Computed values

Hg3Zn3SeTe5 (space group P3m1) by PET-MAD-S 1.6 (machine-learned potential) => minimum optical phonon frequency ω_min at the Γ point (imaginary modes negative) 18.16 cm-1